Computed values

At the r2SCAN+SOC level, Sr₂PtTiO₆ (I4/m) shows a VB spin splitting of 0.00 meV, an α (VB spin splitting) of 0.00 eV Å, a spin splitting of the conduction band of 0.00 meV and a linear spin-splitting coefficient of the conduction band of 0.00 eV Å.